Calculated properties

At the r²SCAN, for the best-conducting or the mean polarisation level, GaPt2Mg (space group P4/mmm) shows a first plasmon energy Ep (best-conducting or mean polarisation) of 18.01 eV.

According to r2SCAN, Ag2CuAl (space group I-4m2) (remark: without LO-TO splitting) has an ω_max(Γ) of 230 cm-1.

According to r²SCAN+rVV10, V2TiO7 (space group P21/m) has an E_f of -2.72 eV per atom.

According to r²SCAN+rVV10, the (110) surface of BiPdBa2 (space group Fm-3m) has a vacuum work function of 2.46 eV.

At the HSE06@PBE level, AlBa3As3 (space group Cmce) ([010]–[001] shear strain: +2.25%) shows a calculated E_gap of 1.28 eV.

In the lab, SbAs (allemontite, R-3m) shows a density of 6 g/cm³. According to r²SCAN+rVV10, SbAs (space group P213) has a crystallographic density Dx of 5.80 g/cm3 and a cohesive energy of 2.89 eV per atom.

At the PBE level, NbBaLiS4 (space group I-4) shows a crystallographic density Dx of 3.15 g/cm3, a formation energy with respect to competing phases of 7 meV per atom and a cohesive energy of 4.64 eV per atom.

At the r²SCAN+rVV10 level, AlCuGeSe4 (space group I-4) shows a bulk modulus B of 46 GPa.

According to r²SCAN+D4, GeClF (space group P21/c) has a crystallographic density Dx of 3.14 g/cm3.

At the HSE06 level, Sr2ScAlO5 (space group Ima2) shows a calculated Eg (direct) of 4.91 eV.

According to r²SCAN+rVV10, Zr2PCl2 (space group R-3m) has a crystallographic density Dx of 4.56 g/cm3, a formation energy with respect to competing phases of 70 meV per atom, a cohesive energy of 5.41 eV per atom and a DOS at the Fermi level of 0.48 per eV per atom.

When GaN (P63mc) is measured, the band gap is 3.39 eV (bulk). According to HSE06@PBE, rock-salt GaN (space group Fm-3m) has a calculated lowest direct band-gap energy E_dir of 3.425 eV.

At the optB88-vdW level, a sheet of NbSe2 (space group R-3m) (3 layers) shows a density of states within about 0.2 eV of the Fermi energy of 0.683 states/eV per atom.

According to PBE, Rb2IBr (space group P4/mmm) has a GH of 5.43 GPa, an E_Hill of 13.86 GPa, a highest zone-center phonon frequency of the computed cell of 85.80 cm-1, a mixing enthalpy with respect to Fm-3m RbI and Fm-3m RbBr of 14.69 meV per atom, a ν_VRH of 0.277 and a polycrystalline longitudinal sound velocity of 2.327 km s⁻¹.

At the vdW-DF-C09 level, NaAsCO (space group R3m) (remark: doubtful: it relaxed to a cell whose proportions differ from the given one's by over 8%) shows a mean atomic volume of 26.6 Å³ per atom.

At the r2SCAN level, ScLiS2 (space group C2) shows an E_f of -2.00 eV per atom.

At the PBEsol level, WMoSiN (space group Pmm2) (+3% uniaxial strain along [010], other dimensions held) shows a calculated E_gap of 0.00 eV.

At the r²SCAN+rVV10 level, cristobalite-type BAsO4 shows an electron density-of-states effective mass of 0.63 m0, a smallest principal value of the conduction-band effective mass tensor of 0.60 m0, a m*e along the heaviest axis of 0.68 m0, an energy separation to the next conduction band at the CBM of 2.98 eV, a hole DOS mass of 8.68 m0 and a hole effective mass in the lightest direction of 2.52 m0.

Experimentally, Ga0.75Al0.25As (alloy, F-43m) has a band gap of 1.81 eV (film, 300 K, direct, reflectivity). According to PBEsol, Ga3AlAs4 (space group P3m1) has a calculated E_gap of 0.57 eV.

At the r2SCAN level, ScLuLi2O4 (space group I-4m2) shows a crystallographic density Dx of 5.63 g/cm3, a formation energy with respect to competing phases of 15 meV per atom and a cohesive energy of 6.06 eV per atom.

As measured, BiTeBr (P3m1) has a smallest direct gap of 0.59 eV (absorption edge). At the HSE06 level, BiTeBr (space group P63mc) shows a calculated Eg (direct) of 1.74 eV.

According to r2SCAN, Sn3BeBa (space group Pm-3m) has a crystallographic density Dx of 6.10 g/cm3, a formation energy with respect to competing phases of 379 meV per atom, a cohesive energy of 3.16 eV per atom and a DOS at the Fermi level of 0.47 per eV per atom.

According to r2SCAN, Mn5P2Se2 (space group P-4m2) has a crystallographic density Dx of 4.31 g/cm3 and a cohesive energy of 3.79 eV per atom.

At the PBEsol+DMFT at 600 K with a fixed double counting level, NiBaS2 (space group P4/nmm) (double counting: fixed, kelvin: 600) shows a smaller of the magnetic-ion shares of the valence and conduction band edge states in DMFT, taken as 0 when no gap exists or a wide band sets it of 0.0 %.

According to HSE06+D3, CaMg2As2 (space group P-3m1) has an E_f of -1.12 eV per atom.

At the r2SCAN level, Ta5WC4 (space group P63/mmc) shows a crystallographic density Dx of 15.08 g/cm3, a formation energy with respect to competing phases of 140 meV per atom, a cohesive energy of 8.33 eV per atom and a DOS at the Fermi level of 0.45 per eV per atom.

According to PBEsol, AlGa2P2As (space group Cm) has a polycrystalline longitudinal sound velocity of 5.995 km s⁻¹, a transverse wave speed cT in a polycrystalline solid of 3.448 km s⁻¹ and a Debye temperature from elastic constants of 413.0 K.

At the r2SCAN level, Hf2Y2O7 (space group Cmcm) shows a crystallographic density Dx of 7.76 g/cm3 and a cohesive energy of 7.51 eV per atom.

At the an independent-particle absorption spectrum (r²SCAN, shifted to HSE06's gap) level, Cs2S2O7 (space group C2) shows a photon energy at α = 1 × 10⁴ cm⁻¹ of 7.99 eV, a high-frequency dielectric constant ε∞ in the independent-particle approximation of 2.37, a Vd of 75.1, a polarization-dependent absorption edge shift of 0.39 eV and a calculated offset of the absorption edge above Eg of 1.19 eV.

At the r2SCAN level, Al2InKO4 (space group P213) shows a mean atomic volume of 15.2 Å³ per atom.

According to PBEsol, AlBAs2 (space group R3m) (at 15 GPa) has a frequency of the lowest Γ-point optical mode (negative values denote imaginary frequencies) of 59.70 cm-1.

According to PBE, Ga2Eu (space group I41/amd) has a magnetic moment per atom of 2.38 μ_B/atom.